{"compound": "BeFe2Si", "space_group": "P4/mmm", "method": "LDA", "formation energy [eV per atom]": -0.49}
{"compound": "Hf3In5", "space_group": "Cmmm", "method": "r²SCAN", "average interband contribution to Im(ε) in the 800–2500 nm range": 34}
{"compound": "NaCa2ScTe4", "space_group": "P2/m", "method": "r2SCAN+rVV10", "electron effective mass along b [mₑ]": 0.32, "effective mass of electrons in the [101] direction [mₑ]": 0.43, "effective mass of electrons in the [10−1] direction [mₑ]": 9.9}
{"compound": "Rb2K2RhO4", "space_group": "C2/m", "method": "r²SCAN", "electric field gradient Vzz at Rb [×10²¹ V/m²]": -7.92, "ηQ(Rb)": 0.78, "magnitude of CQ(Rb) [MHz]": 25.6, "highest-frequency Rb NQR line [MHz]": 14.0, "electric field gradient Vzz at K [×10²¹ V/m²]": 3.58, "ηQ(K)": 0.18}
{"compound": "Li2AgAsI6", "space_group": "R-3", "method": "PBEsol", "calculated minimum direct band gap [eV]": 1.915}
{"compound": "RbK3Zn2As2H2", "space_group": "Pm", "system": "under uniaxial strain of -3.6% in the [001] direction", "method": "HSE06", "calculated minimum direct band gap [eV]": 2.600}
{"compound": "Ga4Al2N3P3", "space_group": "P2", "system": "Sn-on-P substitution (Sn_P) (next to 4 Ga), site fraction 1/6", "method": "PBEsol", "lattice parameter a [Å]": 4.917, "b-axis lattice constant [Å]": 5.189, "length of lattice vector c [Å]": 7.915, "avg. dopant–NN distance (4 neighbors) [Å]": 2.520, "lattice volume change on a per-atom basis [%]": 2.261}
{"compound": "CuIn2Se4", "space_group": "I-4", "method": "r2SCAN+rVV10, with independent particles", "imaginary refractive index k of the film at 365 nm": 0.92, "thin-film refractive index (n) at λ = 365 nm": 2.72}